compound	space group	functional	remark	result
Cs₂PoSeS	Cc	DFT-r2SCAN	-	net magnetic moment 0.00 μB per formula unit
Y3Fe5O12	Ia-3d	r2SCAN+U	-	total spin moment 5.0 μB per formula unit
RbWF₆ (rubidium hexafluorotungstate(V))	P1̄	r2SCAN+U	-	net magnetic moment 1.00 μB per formula unit
LaCrSnO₆	P3̄1c	r2SCAN+U	-	magnetic moment 1.00 μB/formula unit
Ni₃Si (trinickel silicide)	Pm3̄m	BLYP	-	total magnetic moment 0.00 μB per formula unit
Ta₃C₂P	R3m	DFT-r2SCAN	-	net moment per formula unit 0.00 μB
hexagonal FeGe	P6/mmm	DFT-r2SCAN	other calculations of this phase find no net moment	net moment per formula unit 2.02 μB
Ta₂AuBe₂	P4/mbm	DFT-r2SCAN	-	magnetic moment 0.00 μB/formula unit
LiBe₂AlS₄	I4̄2m	DFT-r2SCAN	-	total magnetic moment 0.00 μB/formula unit
Mg₇Mo₂O₁₀	C2/m	r2SCAN+U	-	total spin moment per formula unit 0.00 μB
EuRu2GaAs	I4mm	DFT-PBE	another spin order may be lower	magnetic moment 6.85 μB per formula unit
LiMgFeV₂O₈	Cm	r2SCAN+U	-	magnetic moment 0.00 μB per formula unit